Formula & Symmetry & Method & Result \\
\hline
AgClO4·H2O & Pbca & r2SCAN+rVV10 & distance between the nearest hydrogen and oxygen atoms 0.97 Å; distance between the nearest chlorine and oxygen atoms 1.44 Å; distance between the nearest silver and oxygen atoms 2.38 Å \\
K₃Cd₁₆ & P4/nnc & r2SCAN meta-GGA & nearest-neighbour spacing d(Cd–Cd) 2.89 Å; distance between the nearest potassium and cadmium atoms 3.61 Å \\
MnIrGa & Pnma & r2SCAN meta-GGA & distance between the nearest iridium and gallium atoms 2.52 Å; distance between the nearest manganese and gallium atoms 2.67 Å \\
Cm₂GeMoO₈ & I-4 & r2SCAN meta-GGA & distance between the nearest germanium and oxygen atoms 1.78 Å; distance between the nearest molybdenum and oxygen atoms 1.78 Å; nearest-neighbour distance d(Cm–O) 2.42 Å \\
LaIr₄Ge₂ & P4₂/mnm & r2SCAN meta-GGA & distance between the nearest iridium and germanium atoms 2.54 Å; distance between the nearest lanthanum and germanium atoms 3.01 Å \\
NaMgHg₂F₈ & C2/m & r2SCAN meta-GGA & distance between the nearest magnesium and fluorine atoms 2.00 Å; distance between the nearest mercury and fluorine atoms 2.13 Å; distance between the nearest sodium and fluorine atoms 2.20 Å \\
Sc₂SbN & P4/nmm & r2SCAN meta-GGA & distance between the nearest scandium and nitrogen atoms 2.06 Å; distance between the nearest scandium and antimony atoms 2.97 Å \\
magnesium selenate & Cmce & r2SCAN meta-GGA & distance between the nearest selenium and oxygen atoms 1.62 Å; distance between the nearest magnesium and oxygen atoms 2.06 Å \\
Au₅In₂Ga₂ & C2/m & r2SCAN meta-GGA & distance between the nearest gold and gallium atoms 2.58 Å; distance between the nearest gold and indium atoms 2.82 Å \\
TaCoNiGa & F-43m & r2SCAN meta-GGA & distance between the nearest cobalt and gallium atoms 2.57 Å; distance between the nearest tantalum and nickel atoms 2.57 Å \\
Ti₄W₂C₃S₃ & C2/c & r2SCAN meta-GGA & distance between the nearest tungsten and carbon atoms 2.10 Å; distance between the nearest titanium and carbon atoms 2.13 Å; distance between the nearest titanium and sulfur atoms 2.53 Å \\
Zr2TiPd3 & Cmmm & r2SCAN meta-GGA & distance between the nearest titanium and palladium atoms 2.59 Å; distance between the nearest zirconium and palladium atoms 2.82 Å \\